Calculated properties

I8Li2ScY (C2/m) / optB88-vdW / B0: 15 GPa
HfNi (Pm-3m), using the NiTi cell parameters / DFT-PBEsol / B0: 318 GPa
BiNb3Te3 (P63/m) / r2SCAN+rVV10 / B0: 68 GPa
Au2Ca6Cs2Sb3Sn (P4mm) / r2SCAN+rVV10 / B0: 30 GPa
K2SrF4 (I-42d) / DFT-r2SCAN / B0: 50 GPa
Tc2TiV2 (P4/mmm) / DFT-r2SCAN / B0: 231 GPa
Hg2P4SiSn (I-4) / DFT-r2SCAN / B0: 74 GPa
As2MgSn2 (R-3m) / r2SCAN+rVV10 / B0: 55 GPa
B10Ti11 (Cmmm) / DFT-r2SCAN / B0: 202 GPa
ZrPd6In (P4/mmm) / DFT-r2SCAN / B0: 171 GPa
Na2AgPS4 (I-42m) / DFT-r2SCAN / B0: 33 GPa
NaO8 (R-3m) / DFT-r2SCAN / B0: 14 GPa
Al4GdGe2Ni (R-3m) / DFT-r2SCAN / B0: 94 GPa
AgBaGaZn2 (Imm2) / DFT-r2SCAN / B0: 52 GPa
PS2Zr2 (R-3m) / r2SCAN+rVV10 / B0: 52 GPa
Ge2Se3 (P21/c) / r2SCAN+rVV10 / B0: 23 GPa
TaO(PO4) (tantalum oxyphosphate) (P212121), treated as non-magnetic / r2SCAN+U+rVV10 / B0: 64 GPa
Al3Cu2La2 (C2/m) / DFT-r2SCAN / B0: 77 GPa
Ruddlesden–Popper O7Sr3V2 / r2SCAN+U / B0: 144 GPa
Cu2ZnZr3 (Fd-3m) / DFT-r2SCAN / B0: 118 GPa
C18H10Te4 (P-1) / rVV10 / B0: 18 GPa
ZrNb2 (P-3m1) / r2SCAN+D4 / B0: 138 GPa
V5W4Zn (P4/mmm) / DFT-r2SCAN / B0: 210 GPa
GeMnSc (P4/nmm) / DFT-r2SCAN / B0: 88 GPa